We ran a photovoltaic cell's simulation (drift-diffusion, with HSE06's gap and AMSET on r2SCAN's bands) on GeTe2 [I-42d] and found that its solar-to-electric conversion efficiency is 0.583 %, its fill factor under solar illumination is 33 %, its Jsc/Pin under sunlight is 284 mA/W and its open-circuit voltage (VOC) in sunlight is 0.06 V.